1. Pb2 S1 Se1 [I4₁/amd]: HSE06 lowest optical-branch frequency at the BZ center (negative for an imaginary mode) -33.79 cm^-1